{"compound": "ScGeMoO6", "space_group": "P42nm, no. 102", "system": "T = 600 K", "method": "r2SCAN+U", "a-axis phonon thermal conductivity κ_ph [W/m·K]": 5.6, "lattice thermal conductivity along [010] [W/m·K]": 5.6, "κ_L along c [W/m·K]": 5.5}
{"compound": "BeSiAsP", "space_group": "I212121", "system": "Be on Si's site, in the growth that favours it most", "method": "r2SCAN with HSE06 band edges", "remark": "further charges may be stable", "formation energy for E_F in the middle of the band gap [eV]": 0.89}
{"compound": "NaCl(110) (rock salt structure) with a Tl(0001) overlayer", "method": "r2SCAN+rVV10 with HSE06 band edges", "Φ_Bn [eV]": 2.36}
{"compound": "ordered AlP0.6As0.4", "system": "(010) thin film, ≈8-Å-thick layer, film plane {110} in the underlying cubic frame, outermost As exchanged for Sb", "method": "DFT (PBEsol)", "ionization potential [eV]": 5.41}
{"compound": "hexagonal lanthana", "system": "Ge-H pair (Ge_La–H_i)", "method": "hybrid DFT (HSE06)", "remark": "the host may rearrange around Ge_La–H_i(0)", "metastable trap level E_t − E_v (+1/0) [eV]": 2.51, "metastable trap depth E_c − E_t (+1/0) [eV]": 2.80, "metastable trap level E_t − E_v (0/−1) [eV]": 4.75, "metastable trap depth E_c − E_t (0/−1) [eV]": 0.55}
{"compound": "MnGa2WO8", "space_group": "Cmmm", "method": "r2SCAN+U", "T_MF [K]": 17, "Curie–Weiss temperature [K]": -18}
{"compound": "K2PtNp3O12", "space_group": "R-3m, no. 166", "method": "DFT (r2SCAN)", "atomic volume [Å3/atom]": 17.3}
{"compound": "CaPtCuGe2", "space_group": "I-4m2, no. 119", "method": "SevenNet-0 (machine-learned potential)", "lowest zone-centre optic mode frequency (negative when imaginary) [cm-1]": -55.88}
{"compound": "CdZnGe", "space_group": "Cmcm, no. 63", "method": "hybrid DFT (HSE06)", "remark": "doubtful: it relaxed to a cell whose proportions differ from the given one's by over 8%; without LO-TO splitting", "highest Γ-point phonon frequency [cm-1]": 245}
{"compound": "TiLi2", "space_group": "P6/mmm, no. 191", "method": "MACE-MPA-0 (machine-learned potential)", "lowest zone-centre optic mode frequency (negative when imaginary) [cm-1]": 75.74}
{"compound": "Fe2AuAl", "space_group": "I4/mmm", "method": "DFT (r2SCAN)", "stiffness coefficient c11 [GPa]": 198, "stiffness coefficient c12 [GPa]": 192, "stiffness coefficient c13 [GPa]": 96.1, "stiffness coefficient c33 [GPa]": 229, "stiffness coefficient c44 [GPa]": 69.8, "stiffness coefficient c66 [GPa]": 139}
{"compound": "baddeleyite-type hafnia", "system": "C-La pair (C_O–La_Hf)", "method": "PBE0", "trap level E_t − E_v (+3/+2) [eV]": 3.42, "trap level E_t − E_v (+2/0) [eV]": 3.45, "trap level E_t − E_v (0/−1) [eV]": 3.61, "trap level E_t − E_v (−1/−2) [eV]": 4.07, "trap level E_t − E_v (−2/−3) [eV]": 4.26}
{"compound": "Y3Mg3RhAu2", "space_group": "P-62m, no. 189", "method": "DFT (r2SCAN)", "imaginary part of the interband dielectric function at 3 eV": 8.6, "imaginary part of the interband dielectric function at 5 eV": 4.8}
{"compound": "titanium(III) oxide (Ti2O3)", "space_group": "C2/m, no. 12", "method": "r2SCAN+U shifted to the HSE06 gap", "RI at 589 nm (35° from the c axis)": 2.82, "n(589 nm) at 38° from the a axis": 2.88, "principal refractive index at 589 nm (4° from b)": 3.10}
{"compound": "Ni3Rh4Ir", "space_group": "C2/m", "method": "DFT (r2SCAN)", "remark": "metallic, and in good metals electrons carry most of the heat", "B/G": 2.00, "longitudinal sound velocity [km s⁻¹]": 5.77, "speed of sound (transverse waves) [km s⁻¹]": 3.16, "average sound velocity [km s⁻¹]": 3.52, "Debye temperature [K]": 448, "theoretical minimum κ_L [W/m·K]": 1.2}
{"compound": "Ba5PtAu2O", "space_group": "Cmc21, no. 36", "method": "DFT (r2SCAN)", "number of electrons in occupied 5p states per Ba atom": 5.9, "occupied Ba 5p band centre relative to E_F [eV]": -14.05, "number of electrons in occupied 5d states per Pt atom": 9.5, "occupied Pt 5d band centre relative to E_F [eV]": -2.91, "number of electrons in occupied 5d states per Au atom": 9.9, "occupied Au 5d band centre relative to E_F [eV]": -4.46}
{"compound": "MgPd2Ga4", "space_group": "P42/mnm, no. 136", "method": "DFT (r2SCAN)", "number of electrons in occupied 4d states per Pd atom": 9.3, "occupied Pd 4d band centre relative to E_F [eV]": -3.87, "number of electrons in occupied 4s states per Ga atom": 1.2, "occupied Ga 4s band centre relative to E_F [eV]": -6.08, "number of electrons in occupied 4p states per Ga atom": 2.1, "occupied Ga 4p band centre relative to E_F [eV]": -3.84}
{"compound": "Bi2OS2", "space_group": "Cmc21", "method": "HSE06 + SOC", "intrinsic Seebeck coefficient along the a axis at 900 K [μV/K]": -386, "undoped b-axis Seebeck coefficient at 900 K [μV/K]": -204, "c-axis Seebeck coefficient α_c (undoped, T = 900 K) [μV/K]": 252}
{"compound": "dihydroxyaluminum sodium carbonate (NaAl(CO3)(OH)2)", "space_group": "Imma, no. 74", "system": "negative charge carriers (e⁻)", "method": "HSE06 + SOC", "Seebeck coefficient at 300 K and a carrier concentration of 1e+18 cm⁻³ [μV/K]": -419, "Seebeck coefficient at 300 K and a carrier concentration of 1e+19 cm⁻³ [μV/K]": -227, "Seebeck coefficient at 300 K and a carrier concentration of 1e+20 cm⁻³ [μV/K]": -78, "Seebeck coefficient at 300 K and a carrier concentration of 1e+21 cm⁻³ [μV/K]": -31}
{"compound": "SrNi2F8", "space_group": "C2, no. 5", "method": "r2SCAN+U", "energy above hull (E_hull) [meV atom⁻¹]": 38, "mass density [g cm⁻³]": 4.21}
{"compound": "strontium scandate (SrSc2O4)", "space_group": "Pnma, no. 62", "system": "substitutional Li impurity at the Sr site", "method": "r2SCAN with HSE06 band edges", "zero-phonon transition energy for electron capture by the q = 0 defect [eV]": 4.50, "relaxation energy for electron capture in charge state 0 [eV]": 1.06, "mean phonon energy ħω for electron capture at q = 0 [meV]": 57, "lower bound on the electron–phonon coupling strength (Huang–Rhys S) for electron capture at defect charge 0": 18.6, "configuration-coordinate crossing-point barrier for electron capture by the 0 charge state [eV]": 2.80, "peak photon energy emitted if electron capture by the 0 charge state is radiative [eV]": 3.44}
{"compound": "Mg5Rh2Au", "space_group": "Pbam, no. 55", "method": "DFT (r2SCAN)", "unscreened free-carrier plasma energy ħω_p [eV]": 4.19, "smallest eigenvalue of the unscreened plasma frequency tensor [eV]": 4.00, "lowest plasmon frequency [eV]": 12.94, "plasmonic FOM (−Re ε/Im ε) at 633 nm": 0.21, "solar absorptivity of the opaque material [%]": 36, "luminous transmittance T_lum for a 10 nm thin film [%]": 29}
{"compound": "La4CuGa12", "space_group": "Im-3m, no. 229", "method": "DFT (r2SCAN)", "formation energy from the elements [eV/atom]": -0.53}
{"compound": "tantalum monoboride (TaB)", "space_group": "Cmcm, no. 63", "system": "+1.5% uniaxial deformation along [001]", "method": "DFT (PBEsol)", "remark": "without LO-TO splitting", "highest Γ-point phonon frequency [cm-1]": 588}
{"compound": "RhSbSe", "space_group": "P213, no. 198", "method": "r2SCAN+rVV10", "formation energy from the elements [eV/atom]": -0.65}
{"compound": "Cu2HgSiSe2S2", "space_group": "Fmm2", "system": "Li on Hg's site, in the growth that favours it most", "method": "r2SCAN with HSE06 band edges", "formation energy at the VBM for charge state 0 [eV]": 0.68, "formation energy at the VBM for charge state -1 [eV]": 0.72}
{"compound": "Nb2TaV2Al", "space_group": "C2/m", "system": "+3% shear strain between [001] and [010]", "method": "DFT (PBEsol)", "near-Fermi-level density of states (DOS, window half-width ≈ 0.2 eV) [states/eV per atom]": 0.940, "energy relative to the unstrained structure [meV atom⁻¹]": 3.234, "shear stress [GPa]": 2.189}
{"compound": "ordered Cd0.5Zn0.5GeP2", "space_group": "I-4, no. 82", "method": "DFT (r2SCAN)", "NN Ge–P separation [Å]": 2.33, "NN Zn–P separation [Å]": 2.39, "NN Cd–P separation [Å]": 2.53}
{"compound": "Rb3SrPu2O9", "space_group": "Cm, no. 8", "method": "r2SCAN+U", "energy above hull (E_hull) [meV atom⁻¹]": 46, "mass density [g cm⁻³]": 6.43}
{"compound": "MnCo4Ge6", "space_group": "I-42m, no. 121", "method": "r2SCAN + SOC", "magnetocrystalline anisotropy coefficient [MJ/m³]": 0.22, "MAE [meV per magnetic atom]": 0.22, "μ₀H_a [T]": 1.5, "dimensionless magnetic hardness (κ)": 1.42, "upper limit of the energy product [kJ/m³]": 27, "spin magnetization [T]": 0.37}
{"compound": "Ag(111)/AlNbO4(110) interface", "method": "r2SCAN+rVV10", "remark": "this method failed a lab check: work of separation", "work of separation W_sep [J m-2]": 0.735}
{"compound": "Rh2O3(II)-type indium(III) oxide", "method": "hybrid DFT (HSE06)", "calculated VBM–CBM gap [eV]": 2.48, "experimental value": "In2O3 (Ia-3): band gap 2.62 eV (single crystal, indirect forbidden transition, optical absorption)"}